First-principles data

Calculations on Cd2STe (space group R3m) with PBE yield a volume of the unit cell (hexagonal axes) of 754.1 Å³ and a number of formula units Z of 6.
Calculations on C3GeSi3Sn (space group Cm) with PET-OMat-S (machine-learned potential) yield a volume of the unit cell (16 atoms) of 225.2 Å³ and a volume per atom of 14.08 Å³.